* Ni7 Si3 (space group #12): GGA-PBEsol formation energy -0.56 eV/atom
* α-dimagnesium tricarbide, C vacancy, on the 4g position, fractional coordinates 0.21, 0.88, 0: DD-RSH-CAM transition level above valence band (+2/+1) 1.08 eV, transition level below conduction band (+2/+1) 1.88 eV, transition level above valence band (+1/0) 1.33 eV, transition level below conduction band (+1/0) 1.63 eV, transition level above valence band (0/-1) 2.89 eV, transition level below conduction band (0/-1) 0.07 eV
* distrontium silicate (space group #70): r2SCAN+D3(BJ)-ATM formation energy -3.29 eV/atom [experiment: Sr2SiO4 (phase not stated): formation enthalpy -2304.5 kJ/mol (298 K)]
* heazlewoodite-type nickel subselenide: r²SCAN plasma frequency 3.28 eV, rms Fermi velocity 3.71 ×10⁵ m/s, resistivity times mean free path 18.3 ×10⁻¹⁶ Ω m², lowest plasma frequency 3.27 eV, highest plasma frequency 3.29 eV, resistivity times mean free path along best axis 18.2 ×10⁻¹⁶ Ω m²
* Ga3GeSe3 (space group R3m): r2SCAN+rVV10 volume 24.0 Å³/atom
* α-SnO (space group P4/nmm), N on O's site next to interstitial H: HSE (remark: shallow levels aren't counted) only stable charge 0 e
* chalcopyrite lithium selenoindate (space group #122): HSE electronic permittivity 5.23, refractive index 2.29, birefringence 0.066, reflectance below the gap 0.153, electronic polarisability 14.4 Å³ per formula unit [experiment: LiInSe2 (Pna21): refractive index 2.4422 (single crystal, at 650 nm, greatest principal value, as-grown crystal, n_Z)]
* Lu2 O11 Ti4 (space group #15), O self-interstitial, at the allowed chemical potentials that minimize its formation energy: r2SCAN with HSE06 band edges (remark: further charges may be stable) formation energy with Fermi level at valence band top (charge -2) 7.85 eV